r²SCAN gives LaZrAs<sub>4</sub> (lanthanum zirconium arsenide) [Pmn2<sub>1</sub>, no. 31] a volume of the unit cell of 265.1 Å³ and a number of atoms in the cell of 12.